DFT results

[hybrid DFT (HSE06)] Ba2CoSi (R3m): minimum optical phonon frequency ω_min at the Γ point (imaginary modes negative) = -60.59 cm-1
[r²SCAN+rVV10] Cu2GeSe3(010)/SrCN2(01-12): work of interfacial separation = 0.82 J/m2, minimum atom–atom distance between film and substrate = 2.06 Å, potential step due to the interface dipole = 2.81 eV
[hybrid DFT (HSE06)] H2MnAsO5 (C2/c), neutral arsenic vacancy (V_As), 36-atom cell (remark: not the ground state; doubtful): average outward relaxation of the first-neighbor shell around the defect = 0.112 Å, largest host-atom relaxation distance = 0.623 Å
[r²SCAN+rVV10] melt-quenched amorphous In-Al-O (cation ratio In:Al = 95:5) (remark: a learned potential made the glass): volumetric mass density = 6.73 g cm⁻³
[DFT (r2SCAN)] Zr3Fe4Ge4 (Immm): electric field gradient (EFG) Vzz at iron nuclei = -4.33 ×10²¹ V/m², (Vxx − Vyy)/Vzz at the Fe site = 0.09
[r²SCAN+U] KBe2MoF8 (R-3): electric field gradient (EFG) Vzz at potassium nuclei = 2.54 ×10²¹ V/m², (Vxx − Vyy)/Vzz at the K site = 0.00, magnitude of e²qQ/h at the K site = 3.71 MHz, highest nuclear quadrupole resonance frequency of potassium = 1.85 MHz, electric field gradient (EFG) Vzz at beryllium nuclei = -0.46 ×10²¹ V/m², (Vxx − Vyy)/Vzz at the Be site = 0.00
[r²SCAN+rVV10] Cs4CdBi2 (R-3m): modulus of elasticity in shear = 3.8 GPa, elastic modulus (E) = 10.2 GPa, Poisson's ratio ν = 0.34, crystal density = 4.47 g cm⁻³, bulk modulus = 10.4 GPa, A^U = 1.5
[r²SCAN+rVV10] C12H6N2S4 (P2_1/c): ⟨V_Bader⟩(C) = 10.5 Å³, ⟨V_Bader⟩(H) = 6.2 Å³, ⟨V_Bader⟩(N) = 16.6 Å³, ⟨V_Bader⟩(S) = 25.1 Å³
[DFT (r2SCAN)] ZrSnTe (P4/nmm): ħΩ_p = 2.2 eV, rms Fermi velocity √⟨v_F²⟩ = 0.49 ×10⁶ m/s, D(EF) including both spins = 0.18 per eV per atom, electron-phonon coupling parameter λep = 0.12, λtr = 0.14, energy below which phonons contribute 50% of the transport coupling constant λtr = 16 meV
[DFT (PBEsol)] Cs2ThI6 (Fm-3m): atomic volume = 47 Å³/atom
[DFT (r2SCAN)] ScMg3Ni4 (P4/mmm): wavelength at the reflectance minimum = 440 nm, minimum reflectance of the dip = 39 %
[hybrid DFT (HSE06)] melt-quenched amorphous ZrAlO (atomic ratio Zr:Al:O = 18.2:18.2:63.6), cobalt dopant on an aluminum site (Co_Al), mean over sites (remark: this method missed its lab check; a learned potential made the glass; only 1 of 6 sites gave a value): vertical CTL (-1 → -2) vs. VBM = 5.65 eV, vertical charge transition level below the CBM, charge -1 to -2 = -0.11 eV
[r²SCAN+rVV10] amorphous Si47N25H19C9 at 2.020 g/cm³ (remark: a learned potential made the glass): isochoric specific heat capacity from harmonic phonons at 100 K = 0.237 J/(g K), isochoric specific heat capacity from harmonic phonons at 150 K = 0.405 J/(g K), isochoric specific heat capacity from harmonic phonons at 200 K = 0.555 J/(g K), isochoric specific heat capacity from harmonic phonons at 250 K = 0.683 J/(g K), isochoric specific heat capacity from harmonic phonons at 300 K = 0.789 J/(g K), isochoric specific heat capacity from harmonic phonons at 400 K = 0.945 J/(g K)
[DFT (r2SCAN)] TiV2Al (F-43m): plasma frequency ωp = 3.22 eV, r.m.s. Fermi speed = 2.72 ×10⁵ m/s, λ × ρ0 = 13.6 ×10⁻¹⁶ Ω m², current spin polarization = -9 %
[DFT (r2SCAN)] orthorhombic SrNbO3: Nb 4d orbital occupancy per atom = 3.0, occupied Nb 4d band center relative to the Fermi level = -5.52 eV, O 2p orbital occupancy per atom = 5.0, occupied O 2p band center relative to the Fermi level = -6.12 eV
[DFT (r2SCAN)] SrRh2Zn2B (P4/mmm): (ρλ)_max (worst transport axis) = 16.7 ×10⁻¹⁶ Ω m²
[PBE+D3] Rb3Ta2AsS11 (Cc): formation energy from the elements = -0.9 eV per atom
[hybrid DFT (HSE06)] Sc2RuPd (P4/mmm): computed Eg = 0.0 eV
[DFT (r2SCAN)] AgGe2As3 (Cc), at 600 K: cubic anharmonic force as a percentage of the harmonic force at classical thermal displacements = 26, percent 4-phonon contribution to τ⁻¹ of heat-carrying phonons = 21
[r²SCAN+rVV10 with HSE06 band edges] BiO2(100) on InVO4(011): valence-band edge of BiO2 above that of InVO4 = 2.00 eV, conduction-band edge of BiO2 above that of InVO4 = -0.334 eV
[DFT (r2SCAN)] La2WN3 (Immm): electric field gradient (EFG) Vzz at lanthanum nuclei = 5.55 ×10²¹ V/m², (Vxx − Vyy)/Vzz at the La site = 0.47, magnitude of e²qQ/h at the La site = 27.6 MHz, highest nuclear quadrupole resonance frequency of lanthanum = 5.78 MHz, electric field gradient (EFG) Vzz at tungsten nuclei = 63.6 ×10²¹ V/m², (Vxx − Vyy)/Vzz at the W site = 0.08
[DFT (r2SCAN)] Sc5AgGa2 (I4/mcm): stiffness coefficient c11 = 133 GPa, stiffness coefficient c12 = 54.7 GPa, stiffness coefficient c13 = 53.8 GPa, stiffness coefficient c33 = 96.5 GPa, stiffness coefficient c44 = 29.4 GPa, stiffness coefficient c66 = 53.3 GPa
[DFT (r2SCAN)] MgTi2Ir2CuAl2 (P-4m2): reflectance (λ = 450 nm) = 47 %, reflectance (λ = 550 nm) = 56 %, reflectance (λ = 633 nm) = 53 %, reflectance (λ = 650 nm) = 53 %
[r²SCAN with spin–orbit coupling] fergusonite LaNbO4, valence-band holes: Seebeck coefficient α for a doping density of 1e+18/cm³ at 900 K = 825 μV/K, Seebeck coefficient α for a doping density of 1e+19/cm³ at 900 K = 627 μV/K, Seebeck coefficient α for a doping density of 1e+20/cm³ at 900 K = 429 μV/K, Seebeck coefficient α for a doping density of 1e+21/cm³ at 900 K = 235 μV/K
[DFT (r2SCAN)] ZrCu4Al (F-43m): stiffness coefficient c11 = 182 GPa, stiffness coefficient c12 = 132 GPa, stiffness coefficient c44 = 73.4 GPa
[DFT (PBEsol)] In2SnBi2 (C2/m), -0.5% biaxial strain in the (100) plane: atomic volume = 28 Å³/atom
[DFT (r2SCAN)] BaCu2CoSe4 (Ama2), at 300 K: median free path of the heat carriers = 26 nm, median velocity of the phonons responsible for heat conduction = 1.5 km s⁻¹, median lifetime of the phonons responsible for heat conduction = 14 ps
[r²SCAN+U] ScTiV2O6 (R3): TN = 78 K, magnetic transition temperature (MFA) = 131 K, Weiss temperature θW = 39 K, magnon energy bandwidth = 68 meV, maximum spin wave speed c_max = 4.9 km s⁻¹, minimum magnon velocity v_min = 3.6 km s⁻¹
[DFT (r2SCAN)] Hf3O (R-3c): formation energy from the elements = -1.5 eV per atom
[HSE06+D3] ScSbSe3 (P2_1/m), nanosheet, 1 layer: energy of cleavage = 0.2 J/m2
[r²SCAN+rVV10] RbZnUTe3 (P21/m): NN Zn–Te separation = 2.61 Å, NN U–Te separation = 3.13 Å, NN Rb–Te separation = 3.62 Å
[DFT (r2SCAN)] LaIrGeO (P4/nmm): modulus of elasticity in shear = 49.0 GPa, elastic modulus (E) = 127 GPa, Poisson's ratio ν = 0.29, crystal density = 9.43 g cm⁻³, bulk modulus = 94.2 GPa, A^U = 0.88